Calculations on intermetallic Ni3PdAg (C2/c) with SevenNet-l3i5 (machine-learned potential) yield a unit cell volume (Z = 4) of 265.5 Å³. With MACE-MPA-0 (machine-learned potential), we obtain for Ni2Se3 (nickel selenide) (R-3) a unit cell volume (hexagonal axes, 30 atoms) of 532.6 Å³. With DFT (r2SCAN), we obtain for ScCrGe2 (Pbam) a unit cell volume of 802.1 Å³ and a number of formula units Z of 12. Calculations on YLuGa2Te6 (yttrium lutetium gallium telluride) (Cm) with vdW-DF-cx yield a unit cell volume (Z = 2) of 665.3 Å³. Calculations on BaZnF4 (barium zinc fluoride) (Cmc21) with vdW-DF3-opt2 yield a unit cell volume of 356.4 Å³, a number of formula units Z of 4 and a volume per atom of 14.85 Å³. Calculations on Hf3SiO8 (Immm) with DFT (r2SCAN) (remark: doubtful) yield a unit cell volume of 268.6 Å³, a number of atoms in the cell of 24 and a volume per atom of 11.19 Å³. With DFT (PBE), we obtain for TiSi2TaC4 (P3m1) a unit cell volume of 97.41 Å³ and a number of formula units Z of 1. Calculations on Li2BiTaO6 (lithium bismuth tantalum oxide) (Pc) with r²SCAN+rVV10 yield a unit cell volume of 218.0 Å³ and a number of formula units Z of 2. With DFT (PBEsol), we obtain for Ga2Al3N5 (I4/mmm) a unit cell volume (20 atoms) of 175.1 Å³. Calculations on RbAsF6 (R-3) with DFT (PBE) (remark: doubtful) yield a unit cell volume (hexagonal axes, 24 atoms) of 447.3 Å³ and a volume per atom of 18.64 Å³. With DFT (r2SCAN), we obtain for Ba2TiNbO6 (Fm-3m) a unit cell volume of 531.2 Å³, a number of formula units Z of 4 and a volume per atom of 13.28 Å³. With r²SCAN+U, we obtain for MnSnF6 (R-3) a unit cell volume (hexagonal axes) of 347.0 Å³ and a number of atoms in the cell of 24. Calculations on LaCoNb2O7Br (P4/mmm) with DFT (PBEsol) yield a unit cell volume of 175.5 Å³ and a number of atoms in the cell of 12. With r²SCAN+rVV10, we obtain for Sr15LaBi12Br4 (strontium lanthanum bismuth bromide) (C2221) a unit cell volume (Z = 4) of 4586 Å³. With DFT (r2SCAN), we obtain for YCuS2 (yttrium copper sulfide) (Pnma) a unit cell volume (Z = 4) of 331.4 Å³. Calculations on MgMn5O9F (P1) with r²SCAN+U yield a unit cell volume (Z = 1) of 185.6 Å³. Calculations on LaAlPbGe (lanthanum aluminum lead germanide) (P3m1) with SevenNet-0 (machine-learned potential) yield a unit cell volume (8 atoms) of 217.9 Å³. With PET-OMAD-S (machine-learned potential), we obtain for MgNb3 (Pm-3m) a unit cell volume (4 atoms) of 71.96 Å³. Calculations on stannite Cu2ZnSiS4 (I-42m) with DFT (PBEsol) yield a unit cell volume of 281.2 Å³ and a number of atoms in the cell of 16. Calculations on paraelectric LiTaO3 with DFT (PBEsol) yield a unit cell volume (hexagonal axes) of 317.9 Å³ and a number of atoms in the cell of 30. With DFT (r2SCAN), we obtain for InGaAlP3 (indium gallium aluminum phosphide) (Cc) a unit cell volume of 528.6 Å³, a number of atoms in the cell of 24 and a volume per atom of 22.03 Å³. With HSE06+D3, we obtain for HfSnS4 (hafnium tin sulfide) (P2/m) a unit cell volume (Z = 1) of 130.1 Å³ and a volume per atom of 21.68 Å³. With hybrid DFT (HSE06), we obtain for Ag3CuI4 (silver copper iodide) (P-43m) a unit cell volume (8 atoms) of 273.0 Å³. With DFT (PBEsol), we obtain for intermetallic TiV2Mo (F-43m) a unit cell volume (Z = 4) of 227.0 Å³. Calculations on Ba2CaWO6 (Fm-3m) with optB88-vdW yield a unit cell volume of 604.4 Å³ and a number of formula units Z of 4. Calculations on Fe2TiSi (iron titanium silicide) (P4/mmm) with DFT (r2SCAN) yield a unit cell volume of 45.16 Å³ and a number of atoms in the cell of 4. Calculations on TaNbMoP3 (tantalum niobium molybdenum phosphide) (P3m1) with PET-MAD-S 1.6 (machine-learned potential) yield a unit cell volume of 92.07 Å³ and a number of formula units Z of 1. With HSE12s+SOC, we obtain for intermetallic Y3Ru2In (P4/mmm) a unit cell volume of 130.9 Å³, a number of formula units Z of 1 and a volume per atom of 21.81 Å³. With r²SCAN+U, we obtain for BaNiOsO6 (barium nickel osmium oxide) (P312) a unit cell volume of 132.8 Å³, a number of formula units Z of 1 and a volume per atom of 14.75 Å³. With hybrid DFT (HSE06), we obtain for BaYAgSSe2 (Cmcm) a unit cell volume of 624.2 Å³, a number of atoms in the cell of 24 and a volume per atom of 26.01 Å³. Calculations on NaNi2O4 (sodium nickel oxide) (C2/m) with DFT (r2SCAN) yield a unit cell volume (14 atoms) of 150.9 Å³. With PET-MAD-S 1.6+D3(BJ) (machine-learned potential), we obtain for WSSe (R3m) a unit cell volume (hexagonal axes) of 172.5 Å³, a number of formula units Z of 3 and a volume per atom of 19.16 Å³.